Computed values

Calculations on PbRh2TiO6 (space group C2/m) with r²SCAN yield a net moment per formula unit of 0.00 μB.

Calculations on Cu2GaBSe4 (space group I-4) with r²SCAN yield a total spin moment of 0.00 μB/formula unit.

With r²SCAN, we obtain for ScSnSbO6 (space group Cmmm) a total spin moment of 0.00 μB per formula unit.

With HSE06, we obtain for TiV4MoO9 (space group P3) a net magnetic moment per f.u. of 2.00 μ_B.

With HSE06, we obtain for Rb2PdP2 (space group Cmcm) a net magnetic moment of 0.00 μB/formula unit.

Calculations on LiCaSbSiO6 (space group P42/n) with r²SCAN yield a total spin moment of 0.00 μB per formula unit.

Calculations on WMo3Re4 (space group Pm) with r²SCAN yield a magnetic moment of 0.00 μB/formula unit.

Calculations on Fe3AuAlB7 (space group Pm) with rSCAN (remark: another spin order may be lower) yield a total magnetic moment of 1.06 μB/formula unit.